Computed values

Crystal	Space group	Method	B0 [GPa]
RhGeO4	I41md	r²SCAN	258